Calculated properties

Within r²SCAN, cadmium silicon diphosphide chalcopyrite is found to have a Fröhlich α for holes of 0.25 and an electron Fröhlich coupling constant of 0.25.